r2SCAN predicts that Gd3O12Tl5 [P-3m1, no. 164] (remark: the magnetic order is undecided) has a maximum local moment m_max of 6.87 μB, a μ_0M_s of 0.00 T, an absolute spin polarisation at the Fermi level of 0.00 % and an energy by which FM order is favored over the best competing order of -1 meV per magnetic atom.